compound; symmetry; system; functional; result
Na4FeO4; P-1; -; harmonic phonons in HSE06 (with PBEsol+U's Born charges); "S_vib (298 K, HSE06) 212.4 J/(mol K); CV (298 K, harmonic, HSE06) 187.2 J/(mol K); upper-to-lower edge frequency ratio of the lowest phonon band gap (HSE06, 1 if no gap) 1.38; highest Γ-point phonon frequency without LO-TO splitting (HSE06) 709 1/cm; frequency of the most unstable phonon mode in HSE06 (negative, or 0 if all modes are stable) 0 1/cm; minimum Γ-point optical mode frequency with the HSE06 hybrid functional (imaginary modes negative) 60 1/cm"
Ag₂SiS₃; P2₁/c; element: Ag; r2SCAN, harmonic, at constant volume; harmonic vibrational heat capacity at 298 K calculated with r2SCAN 132.6 J/(mol K)
Nb₂Co₂Au; P4/mbm; -; r²SCAN; "formation energy relative to the convex hull 12 meV atom⁻¹; E_coh per atom 5.26 eV/atom; electronic density of states at the Fermi level N(EF) 0.60 per eV per atom; unrenormalized Sommerfeld coefficient γ0 7.10 mJ/(mol K²); calculated density 11.27 g/cm³; heat of formation with spin-orbit effects included -0.131 eV/atom"
Sr₃Si₄; Immm; -; r²SCAN; "formation energy relative to the convex hull 14 meV atom⁻¹; E_coh per atom 3.92 eV/atom; electronic density of states at the Fermi level N(EF) 0.52 per eV per atom; unrenormalized Sommerfeld coefficient γ0 8.47 mJ/(mol K²); calculated density 3.49 g/cm³"
CoIr₄; R3̄m; -; r²SCAN; "formation energy relative to the convex hull 26 meV atom⁻¹; E_coh per atom 6.62 eV/atom; electronic density of states at the Fermi level N(EF) 0.90 per eV per atom; unrenormalized Sommerfeld coefficient γ0 10.65 mJ/(mol K²); calculated density 20.13 g/cm³; heat of formation with spin-orbit effects included 0.022 eV/atom"
MoCoNi; P3m1; (112̄0) face, 5.2 Å slab; PBEsol+DMFT; Sommerfeld coefficient 20.898 mJ/(mol K²)
ReVS₃Se; P3m1; -; PBEsol+DMFT; Sommerfeld coefficient 14.286 mJ/(mol K²)
RhPtSn₂; Pmc2₁; -; r²SCAN; "formation energy relative to the convex hull 19 meV atom⁻¹; E_coh per atom 4.96 eV/atom; electronic density of states at the Fermi level N(EF) 0.23 per eV per atom; unrenormalized Sommerfeld coefficient γ0 2.20 mJ/(mol K²); calculated density 11.58 g/cm³; heat of formation with spin-orbit effects included -0.523 eV/atom"
TiSiO₄; Cmmm; -; r²SCAN; "orientation-averaged linear thermal expansion coefficient αL(300 K) 4.974 ppm/°C; mode-averaged Grüneisen parameter at T = 300 K 1.325; heat capacity at 300 K under constant pressure 99.00 J/(mol K); third-law entropy at 298.15 K 72.00 J/(mol K)"
Cu₂HgSnS₄; I4̄2m; -; r2SCAN, harmonic; "phonon entropy at 298 K calculated with r2SCAN 284.8 J/(mol K); largest vibrational wavenumber at the Brillouin-zone centre (r2SCAN, LO shift omitted) 343 1/cm; r2SCAN most negative phonon frequency (0 if no imaginary modes) 0 1/cm; softest optical mode frequency at the Γ point (r2SCAN, negative for an unstable mode) 45 1/cm; ⟨ωph⟩ (r2SCAN) 178 1/cm; r2SCAN zero-point vibrational energy 33.1 meV atom⁻¹"
Sc₆Ni₅Zn; Cmmm; -; r²SCAN; "formation energy relative to the convex hull 12 meV atom⁻¹; E_coh per atom 4.52 eV/atom; electronic density of states at the Fermi level N(EF) 0.65 per eV per atom; unrenormalized Sommerfeld coefficient γ0 18.5 mJ/(mol K²); calculated density 5.43 g/cm³"
SrGeO3; P-1; -; a learned potential, harmonic, at constant volume, without any electrons' part, on a structure that the potential relaxed and DFT didn't; MLIP harmonic CV(298 K) 95.0 J/(mol K)